r2SCAN gives Ca5La [#187] a unit cell volume (Z = 1) of 255.1 Å³.